Calculated properties

Crystal  Symmetry  Method  Result
Na2AsH  I4mm  DFT-LDA  hole mass (harmonic mean over directions) 0.311 m_e
tetragonal Sr2SiAl7  P-4m2, tetragonal  r2SCAN meta-GGA  volume 22 Å³/atom